When TaWNb2S8 in P3m1 is calculated with rVV10 (remark: without LO-TO splitting), the highest-frequency Γ mode without LO–TO splitting is 395 cm^-1.